Simulation summary

Task: estimate the r²SCAN result for Sb-121 Mossbauer data on TiNi$_{5}$Sb [P4/mmm].
Answer: Sb Mössbauer isomer shift with respect to InSb 1.46 mm/s, e²qQ for Sb 1.96 mm/s, EFG tensor eigenvalue V$_{zz}$ for Sb -4.48 ×10²¹ V/m² and EFG asymmetry parameter η at the Sb site 0.00

Task: estimate the r²SCAN result for the 121Sb Mössbauer spectrum of LiSbP4O12 [No. 15].
Answer: Sb Mössbauer isomer shift with respect to InSb -11.60 mm/s, e²qQ for Sb 3.43 mm/s, EFG tensor eigenvalue V$_{zz}$ for Sb -7.83 ×10²¹ V/m² and EFG asymmetry parameter η at the Sb site 0.73

Q: What does r2SCAN+rVV10 give for Sb-121 Mossbauer data on SrAuSbTe$_{3}$ [P2$_{1}$/m]?
A: The Sb Mössbauer isomer shift with respect to InSb is -7.05 mm/s, the e²qQ for Sb is 2.73 mm/s, the EFG tensor eigenvalue V$_{zz}$ for Sb is -6.24 ×10²¹ V/m² and the EFG asymmetry parameter η at the Sb site is 0.12.

Q: What does r²SCAN give for Sb-121 Mossbauer data on Ca$_{2}$RhIrSb$_{2}$ [Ibam]?
A: The Sb Mössbauer isomer shift with respect to InSb is 1.82 mm/s, the e²qQ for Sb is 4.51 mm/s, the EFG tensor eigenvalue V$_{zz}$ for Sb is -10.3 ×10²¹ V/m² and the EFG asymmetry parameter η at the Sb site is 0.10.

Task: estimate the r2SCAN+rVV10 result for the 121Sb Mössbauer spectrum of Ag6SbBr12 [R-3].
Answer: Sb Mössbauer isomer shift with respect to InSb -7.23 mm/s, e²qQ for Sb -0.65 mm/s, EFG tensor eigenvalue V$_{zz}$ for Sb 1.49 ×10²¹ V/m² and EFG asymmetry parameter η at the Sb site 0.00

Q: What does r²SCAN give for Sb-121 Mossbauer data on LaRh$_{6}$GeSb$_{3}$ [P$\bar{6}$m2]?
A: The Sb Mössbauer isomer shift with respect to InSb is 1.81 mm/s, the e²qQ for Sb is -4.70 mm/s, the EFG tensor eigenvalue V$_{zz}$ for Sb is 10.7 ×10²¹ V/m² and the EFG asymmetry parameter η at the Sb site is 0.54.

Task: estimate the r²SCAN result for Sb-121 Mossbauer data on TaNi$_{9}$Sb$_{2}$ [P4/mmm].
Answer: Sb Mössbauer isomer shift with respect to InSb 3.20 mm/s, e²qQ for Sb -1.17 mm/s, EFG tensor eigenvalue V$_{zz}$ for Sb 2.66 ×10²¹ V/m² and EFG asymmetry parameter η at the Sb site 0.00

Task: estimate the r2SCAN+rVV10 result for Sb-121 Mossbauer data on Rb$_{2}$PuSbTe$_{4}$ [P2/m].
Answer: Sb Mössbauer isomer shift with respect to InSb -7.19 mm/s, e²qQ for Sb 1.36 mm/s, EFG tensor eigenvalue V$_{zz}$ for Sb -3.09 ×10²¹ V/m² and EFG asymmetry parameter η at the Sb site 0.59

Q: What does r²SCAN give for Sb-121 Mossbauer data on La$_{8}$Si$_{5}$Sb [I$\bar{4}$]?
A: The Sb Mössbauer isomer shift with respect to InSb is 1.13 mm/s, the e²qQ for Sb is -2.70 mm/s, the EFG tensor eigenvalue V$_{zz}$ for Sb is 6.17 ×10²¹ V/m² and the EFG asymmetry parameter η at the Sb site is 0.00.

Q: What does r2SCAN+rVV10 give for the 121Sb Mössbauer spectrum of C2H12F5N6Sb [C2/m]?
A: The Sb Mössbauer isomer shift with respect to InSb is -4.78 mm/s, the e²qQ for Sb is 15.58 mm/s, the EFG tensor eigenvalue V$_{zz}$ for Sb is -35.5 ×10²¹ V/m² and the EFG asymmetry parameter η at the Sb site is 0.04.

Q: What does r²SCAN give for Sb-121 Mossbauer data on Hf$_{6}$In$_{5}$Sb [Cmmm]?
A: The Sb Mössbauer isomer shift with respect to InSb is 1.05 mm/s, the e²qQ for Sb is 6.07 mm/s, the EFG tensor eigenvalue V$_{zz}$ for Sb is -13.9 ×10²¹ V/m² and the EFG asymmetry parameter η at the Sb site is 0.37.

Task: estimate the r²SCAN result for Sb-121 Mossbauer data on TaNb$_{4}$Sb$_{4}$ [I4/m].
Answer: Sb Mössbauer isomer shift with respect to InSb 0.49 mm/s, e²qQ for Sb 6.87 mm/s, EFG tensor eigenvalue V$_{zz}$ for Sb -15.7 ×10²¹ V/m² and EFG asymmetry parameter η at the Sb site 0.26

Task: estimate the r2SCAN+rVV10 result for Sb-121 Mossbauer data on BaLaPt$_{2}$Sb$_{2}$ [P$\bar{3}$m1].
Answer: Sb Mössbauer isomer shift with respect to InSb 1.75 mm/s, e²qQ for Sb 8.25 mm/s, EFG tensor eigenvalue V$_{zz}$ for Sb -18.8 ×10²¹ V/m² and EFG asymmetry parameter η at the Sb site 0.00

Task: estimate the r²SCAN result for Sb-121 Mossbauer data on Ca$_{2}$Au$_{4}$Ga$_{3}$Sb [P$\bar{4}$m2].
Answer: Sb Mössbauer isomer shift with respect to InSb -0.95 mm/s, e²qQ for Sb 3.26 mm/s, EFG tensor eigenvalue V$_{zz}$ for Sb -7.43 ×10²¹ V/m² and EFG asymmetry parameter η at the Sb site 0.00

Task: estimate the r2SCAN+rVV10 result for Sb-121 Mossbauer data on Ca$_{6}$SbSe$_{4}$ [Cmcm].
Answer: Sb Mössbauer isomer shift with respect to InSb 1.49 mm/s, e²qQ for Sb 6.09 mm/s, EFG tensor eigenvalue V$_{zz}$ for Sb -13.9 ×10²¹ V/m² and EFG asymmetry parameter η at the Sb site 0.77

Task: estimate the r2SCAN+rVV10 result for Sb-121 Mossbauer data on PdSbSe$_{4}$ [C2/m].
Answer: Sb Mössbauer isomer shift with respect to InSb -2.68 mm/s, e²qQ for Sb -1.74 mm/s, EFG tensor eigenvalue V$_{zz}$ for Sb 3.98 ×10²¹ V/m² and EFG asymmetry parameter η at the Sb site 0.78